Calculated properties

According to r2SCAN with spin–orbit coupling, electrons in Ba2Ca3Bi4 in P21/c (remark: The undoped crystal's own electrons and holes change the coefficient by 10 μV/K or more up to 10¹⁸ per cm³ at 300 K, up to 10²⁰ at 600 K and up to 10²⁰ at 900 K, and the second set's often at heavier doping and lower temperature too. Those values, of which some even have their sign reversed, hang on the gap, and on giving electrons and holes the same relaxation time. r2SCAN usually makes a gap too narrow. HSE06 gives these bands a gap of 0.31 eV) has a Seebeck coefficient at 600 K (doping 1e+18 per cm³) of 149 μV/K, a Seebeck coefficient at 600 K (doping 1e+19 per cm³) of 80 μV/K, a Seebeck coefficient at 600 K (doping 1e+20 per cm³) of -250 μV/K and a Seebeck coefficient at 600 K (doping 1e+21 per cm³) of -133 μV/K. According to OFR2, Al2 Bi1 Lu1 O6 in P4/mmm, No. 123 (remark: doubtful) has a hole mass (harmonic mean over directions) of 1.016 m_e. At the r2SCAN+U level, the (101) surface of Mn2CrSbO6 in P21/c (ending in O over O, O and Mn2CrSb, from the bulk band edges) shows a surface electron affinity of 3.63 eV. According to r²SCAN, Al1 Mg1 S4 Sc1 in Imma, No. 74 has a bulk over shear modulus of 2.04, a longitudinal sound speed of 7.27 km/s, a transverse sound speed of 3.96 km/s, a mean sound speed of 4.42 km/s, a Debye temperature of 485 K and a minimum lattice thermal conductivity of 1.1 W/(m K). At the r2SCAN with spin–orbit coupling level, calcium magnesium silicide in Pnma, No. 62 (remark: The undoped crystal's own electrons and holes change the coefficient by 10 μV/K or more up to 10¹⁸ per cm³ at 300 K, up to 10¹⁹ at 600 K and up to 10²⁰ at 900 K, and the second set's often at heavier doping and lower temperature too. Those values, of which some even have their sign reversed, hang on the gap, and on giving electrons and holes the same relaxation time. r2SCAN usually makes a gap too narrow. HSE06 gives these bands a gap of 0.29 eV) shows a undoped conductivity over relaxation time (a, 300 K) of 0.15 ×10¹⁸ per Ω m s, a undoped conductivity over relaxation time (a, 600 K) of 1.5 ×10¹⁸ per Ω m s, a undoped conductivity over relaxation time (a, 900 K) of 3.8 ×10¹⁸ per Ω m s, a undoped conductivity over relaxation time (b, 600 K) of 1.3 ×10¹⁸ per Ω m s and a undoped conductivity over relaxation time (b, 900 K) of 4.6 ×10¹⁸ per Ω m s. According to r²SCAN, Bi2 Ga1 O6 Tl1 in R3, No. 146 has an electrons per atom (filled shells, Tl 6s) of 0.8, a band centre from the valence band top (filled shells, Tl 6s) of -5.80 eV, an electrons per atom (filled shells, Tl 6p) of 0.8, a band centre from the valence band top (filled shells, Tl 6p) of -3.57 eV, an electrons per atom (filled shells, Bi 6s) of 1.7 and a band centre from the valence band top (filled shells, Bi 6s) of -8.13 eV. At the r²SCAN level, Pt2 Sn1 Tb1 in P6_3/mmc, No. 194 shows an interband ε2 (3 eV) of 10 and an interband ε2 (5 eV) of 8.7. According to r²SCAN, the (100) surface of ErFe4Al8 in I4/mmm (ending in Al over Al and 4 Fe and, on the other side, ending in ErAl4 over Al) has a mean surface energy of 1.67 J/m² and a mean tensile surface stress averaged over directions of 1.3 N/m. At the r2SCAN+rVV10 with HSE06 band edges level, substitutional antimony on the tellurium site (Sb(Te)) in In2 Mo1 O10 Te2 in P2_1/c, No. 14 (4e site, x = 0.19, y = 0.19, z = 0.47, in the growth limit that most favours the defect) shows a formation energy with Fermi level in mid gap of 1.11 eV. At the HSE level, a neutral missing silver atom (v(Ag)) (site 1 of 3) in Ag5 F6 in C2/m, No. 12 (periodic cell with 33 atoms) shows a density of states within about 0.4 eV of the Fermi level of 0.326 states/eV per atom. According to r²SCAN, Hg1 In2 Te4 in P2_12_12_1, No. 19 has an electronic permittivity by r2SCAN of 9.85. Experimentally, Hg1 In2 Te4 (defect stannite, I-42m) has an electronic permittivity of 8.57 (single crystal, in the basal plane, 300 K, infrared reflectivity). According to r2SCAN+D3(BJ), S7 Te1 Ti1 W3 in P3m1, No. 156 has a density of 6.922 g/cm³, a mean distance to the nearest neighbour of 2.438 Å, a lattice constant a of 3.245 Å, a lattice constant c of 25.03 Å and a mean distance from the Ti site to its 6 nearest neighbours of 2.408 Å. According to HSE, K1 S4 Sc2 Tl1 in P-6m2, No. 187 has a calculated least direct gap of 3.24 eV, a calculated band gap with spin-orbit coupling of 1.96 eV and a calculated least direct gap with spin-orbit coupling of 3.22 eV. At the HSE06 with spin–orbit coupling level, negative charge carriers (e⁻) in Au1 Cs1 S1 in Cmcm, No. 63 shows a Seebeck coefficient at 600 K (doping 1e+18 per cm³) of -528 μV/K, a Seebeck coefficient at 600 K (doping 1e+19 per cm³) of -331 μV/K, a Seebeck coefficient at 600 K (doping 1e+20 per cm³) of -148 μV/K and a Seebeck coefficient at 600 K (doping 1e+21 per cm³) of -63 μV/K. At the PBEsol+SOC level, AlB2-type NbB2 in P6/mmm (-0.8% biaxial strain in the (10-10) plane) shows a lowest optical phonon at the zone centre (negative if imaginary) of 437.5 cm⁻¹. At the r2SCAN+rVV10 with HSE06 band edges level, tetragonal MgF2(101) grown on cubic NaF(100), lattice match 2 shows a valence offset (film less substrate) of -0.547 eV and a conduction offset (film less substrate) of 0.248 eV. According to HSE, B1 Pr1 Pt3 in P4mm, No. 99 has a undoped Seebeck coefficient (a, 300 K) of 1 μV/K, a undoped Seebeck coefficient (a, 600 K) of 2 μV/K, a undoped Seebeck coefficient (a, 900 K) of 4 μV/K, a undoped Seebeck coefficient (c, 300 K) of -1 μV/K, a undoped Seebeck coefficient (c, 600 K) of -3 μV/K and a undoped Seebeck coefficient (c, 900 K) of -5 μV/K. According to HSE, Ba1 Nd2 S5 Zn1 in I4/mcm, No. 140 (remark: 4f levels left out) has a calculated band gap of 2.07 eV. At the HSE level, Ge1 Ni1 Pd1 Zr1 in F-43m, No. 216 shows a formation energy of -0.66 eV/atom. At the r²SCAN level, Ge1 Rh2 Ti1 in I4/mmm, No. 139 shows a field gradient Vzz (Rh) of -1.51 ×10²¹ V/m², a field gradient's asymmetry (Rh) of 0.00, a field gradient Vzz (Ti) of -1.86 ×10²¹ V/m², a field gradient's asymmetry (Ti) of 0.00, a quadrupole coupling size (Ti) of 11.1 MHz and a highest NQR line (Ti) of 2.38 MHz. At the r2SCAN with HSE06 band edges level, substitutional vanadium on the tin site in copper magnesium tin sulfide in I-42m, No. 121 shows an emission width at 300 K (electron capture at charge +1) of 0.23 eV. At the r2SCAN+rVV10 level, monoclinic Lu2SiO5(11-1)/cubic InSb(111)A shows a work of separation of 0.71 J/m² and a shortest distance across of 2.31 Å. At the HSE level, Cu2CdSiSeTe3 in Cm (-3% uniaxial strain along [100], other dimensions held) shows a lowest optical phonon at the zone centre (negative if imaginary) of 42.96 cm⁻¹. According to r2SCAN+rVV10 with HSE06 band edges, Se vacancy in CuInGeSe4 in I-4 has an emission width at 300 K (hole capture at charge -1) of 0.29 eV.